Calculations on ScB12 on GaN(000-1) with r2SCAN meta-GGA yield a specific interface energy γ_i of 0.37 J m⁻².

With r2SCAN meta-GGA, we obtain for Cu2MnTi3Se8 (space group R-3m) a worst-axis ρ_0λ of 56.9 ×10⁻¹⁶ Ω m² and a spin polarization P of the electric current of 89 %.

With r2SCAN+U, we obtain for the (10-10) surface plane of Ba3Fe2WO9 (space group P6_3mc) (outermost layer BaO (out of Ba2FeWO2), subsurface 2 O, BaFeWO (out of Ba2FeWO2) and 4 O) a local magnetic moment of the topmost Fe atoms of 3.64 μ_B.

Calculations on YScAs (space group P4/nmm) with r2SCAN meta-GGA yield a logarithmic volume derivative of the magnetic moment of 4.82 and an incompressibility K of 82.4 GPa.

With r2SCAN+rVV10 shifted to the HSE06 gap, we obtain for K2Ac2US6 (space group C2/m) a refractive index at 589 nm normal to the ab plane of 1.94, a real part of the refractive index for E ∥ a at 589 nm of 2.11 and a refractive index along the b axis at 589 nm of 2.11.

Calculations on langasite-type Ca3Ga3TaSi2O14 with r2SCAN meta-GGA yield a conduction-band density-of-states effective mass of 0.91 m0, an effective DOS N_c (T = 300 K) of 2.2e+19 cm^-3, a gap to the next-higher conduction band of 0.68 eV, a hole effective mass m_p* of 8.2 m0, a m*_DOS,h of 15 m0 and an effective density of states in the valence band at room temperature of 1.5e+21 cm^-3.

Calculations on NaMgAs (space group P4/nmm) with r2SCAN+SOC yield an undoped Seebeck coefficient α at 900 K (scattering rate ∝ DOS) of -883 μV K⁻¹.

Calculations on NbPtZn (space group P6_3/mmc) with r2SCAN meta-GGA yield a single-crystal elastic constant C11 of 344 GPa, a single-crystal elastic constant C12 of 152 GPa, a single-crystal elastic constant C13 of 120 GPa, a single-crystal elastic constant C33 of 362 GPa and a single-crystal elastic constant C44 of 52.6 GPa.

With HSE06 hybrid DFT, we obtain for BeAlB (space group F-43m) a theoretical band gap of 0.24 eV.

Calculations on Al0.1875Ga0.8125As0.75P0.25/In0.3125Al0.6875As0.6875P0.3125 on GaAs(001) with HSE06+SOC yield a conduction band lineup (second layer measured from the first layer) of -0.075 eV, a valence band lineup (first layer measured from the second layer) of 0.243 eV, a theoretical band gap of the first layer of 1.731 eV and a theoretical band gap of the second layer of 1.899 eV.

Calculations on ordered BaTe0.25S0.75 (space group Cmmm) (evaluated at temperature T = 300 K) with r2SCAN+rVV10 yield a single-grain lattice thermal conductivity κ_l (a axis, 100 nm grain) of 1.8 W m⁻¹ K⁻¹, a b-axis lattice thermal conductivity of a single 100 nm grain of 1.5 W m⁻¹ K⁻¹ and a κ_L along c in a single 100 nm grain of 1.9 W m⁻¹ K⁻¹.

Calculations on Ni8Al2As (space group Immm) with r2SCAN meta-GGA yield a DOS(E_F) of 0.57 per eV per atom.

Calculations on CoCrO4 (space group I4_1md) with r2SCAN+U yield a DOS(E_F) of 0.22 per eV per atom.

With r2SCAN+rVV10, we obtain for MnFeSe2I (space group C2/m) a theoretical E_g^dir of 0.62 eV.

With r2SCAN+rVV10, we obtain for C25H24AgN8O3P (space group P1) an electron band mass of 13.00 m0.

Calculations on W (100) [Im-3m] covered by orthorhombic ZrO2 (100) with r2SCAN+rVV10 (remark: an idealized interface; this method failed its lab check) yield an inverse areal capacitance of the interface with ions held fixed of -1.7 m²/F and an EOT increase with ions held fixed of -0.6 Å.